Simulation summary

According to DFT (r2SCAN), La4Zn5Ge6 in Cmc21 has a number of electrons in occupied 5d states per La atom of 2.2, an occupied La 5d band centre relative to E_F of -2.66 eV, a number of electrons in occupied 4f states per La atom of 0.2, an occupied La 4f band centre relative to E_F of -1.67 eV, a number of electrons in occupied 3d states per Zn atom of 10 and an occupied Zn 3d band centre relative to E_F of -7.63 eV.